Simulation summary

| Crystal | Symmetry | Theory | Cross-section at the first peak of the O K edge by the Bethe-Salpeter equation [Mb] |
|---|---|---|---|
| orthorhombic rubidium copper oxide RbCuO2 | Cmcm, no. 63 | the Bethe-Salpeter equation for an X-ray absorption spectrum (on r2SCAN's bands) | 3.13 |